Calculated properties

Compound & Space group & System & Functional & Remark & Result \\
\hline
PtCo$_{3}$Si$_{8}$ & Cmmm & - & LAK & - & density of states within about 0.4 eV of the Fermi energy 0.251 states/eV per atom \\
orthorhombic MnAl$_{6}$ & - & -2.25% strain applied along the [001] axis & DFT (r2SCAN) & - & density of states within about 0.4 eV of the Fermi energy 0.318 states/eV per atom; E$_{strained}$ − E$_{unstrained}$ 3.686 meV/atom; stress along the uniaxial loading direction (positive for tension) -3.587 GPa \\
TaTiW$_{2}$ & Pmma & 2/2 superlattice & DFT (r2SCAN) & - & density of states within about 0.4 eV of the Fermi energy 1.117 states/eV per atom \\
Mo$_{2}$CrRuN$_{4}$ & P$\bar{3}$m1 & P$\bar{3}$m1 ordered phase, 18% dissimilar pairs & DFT (PBEsol) & - & density of states within about 0.4 eV of the Fermi energy 0.661 states/eV per atom \\
Pt$_{2}$Pd$_{4}$B & Fddd & - & DFT (r2SCAN) & - & density of states within about 0.4 eV of the Fermi energy 0.913 states/eV per atom \\
Ga$_{3}$Al$_{3}$N$_{4}$P$_{2}$ & P3m1 & neutral gallium antisite on the phosphorus site (site 1 of 2), 36-atom supercell & hybrid DFT (HSE06) & - & density of states within about 0.4 eV of the Fermi energy 0.065 states/eV per atom \\
Ti$_{2}$Tc$_{2}$NiPdAl$_{2}$ & P$\bar{4}$m2 & 1/1 superlattice & DFT (LDA) & doubtful: the average over energy may be far from the value at the Fermi level itself, and can even change the other way & density of states within about 0.4 eV of the Fermi energy 0.391 states/eV per atom \\
FeCo$_{9}$Pt$_{2}$ & P3m1 & (11$\bar{2}$0) biaxial strain, ε = +2% & TM & - & density of states within about 0.4 eV of the Fermi energy 0.899 states/eV per atom; spin polarization ratio near the Fermi energy -63.32 %; largest local magnetic moment (spin contribution) 2.745 Bohr magnetons \\